Calculated properties

CoMnCrO4 (space group Imma)
functional: r²SCAN+U
magnetic moment per atom: 0.00 μB/atom

film of KI(100) [Fm-3m] on BiVO4(010) [C2/c]
functional: r²SCAN+rVV10 with HSE06 band edges
hole barrier from KI into BiVO4: 0.904 eV
electron barrier from BiVO4 into KI: 2.48 eV

Sc3SbTe3 (space group Pm-3m)
functional: r²SCAN+rVV10
magnetic moment per atom: 0.00 μB/atom

PuNiIn5 (space group P4/mmm)
functional: r2SCAN
largest atomic magnetic moment: 5.26 μ_B
saturation magnetisation μ_0M_s: 0.00 T
absolute DOS spin polarization at EF: 0.00 %
energy by which FM order is favored over the best competing order: -138 meV per magnetic atom